Simulation summary

We ran r²SCAN+rVV10 on monoclinic Ag3PS4 in Cm and found that its total spin moment is 0.00 μB/formula unit.
We ran r2SCAN on Dy5Hg2Bi in I4/mcm (remark: 4f moments left out) and found that its total spin moment is 0.00 μB/formula unit.
When orthorhombic SbF3 in Imm2 is calculated with r²SCAN+D3, the total spin moment is 0.00 μB/formula unit.
When CoIn2Cu in P4/mmm is calculated with r2SCAN (remark: not the ground state), the total spin moment is 1.00 μB/formula unit.